DFT results

Compound & Symmetry & Case & Theory & Result \\
\hline
Cr$_{2}$F$_{12}$Zn & P$\bar{1}$, No. 2 & - & HSE06 & calculated least direct gap 2.80 eV \\
FMgSbSr & P4/nmm, No. 129 & - & r2SCAN & rms displacement along one axis at 298 K (Sr) 0.110 Å; rms displacement along one axis at 298 K (Mg) 0.108 Å; rms displacement along one axis at 298 K (Sb) 0.099 Å; rms displacement along one axis at 298 K (F) 0.114 Å \\
GeNi$_{4}$O$_{8}$Ti & F$\bar{4}$3m, No. 216 & at T = 600 K & r2SCAN+U & median free path (heat carriers) 50 nm; median speed (heat carriers) 3.7 km/s; median lifetime (heat carriers) 12 ps \\
Al$_{4}$HfNi$_{5}$ & P4/mmm, No. 123 & - & r2SCAN+rVV10 & volume 12 Å³ per atom \\
Ir$_{2}$LaMg$_{5}$ & Immm, No. 71 & 193Ir Mössbauer spectrum & r2SCAN & isomer shift against Ir metal (Ir) 1.68 mm/s \\
GaLa$_{3}$Ni & C2/m, No. 12 & - & r2SCAN & formation energy -0.4 eV per atom \\
C$_{20}$H$_{25}$NO$_{5}$ & P1, No. 1 & - & r2SCAN+rVV10 & bulk over shear modulus 2.42; longitudinal sound speed 3.66 km/s; transverse sound speed 1.89 km/s; mean sound speed 2.12 km/s; Debye temperature 313 K; minimum lattice thermal conductivity 1.0 W/(m K) \\
CdO$_{6}$V$_{2}$ & Pbcn, No. 60 & - & r2SCAN & mean Bader charge (Cd) 1.45 e; mean Bader charge (V) 2.33 e; mean Bader charge (O) -1.02 e \\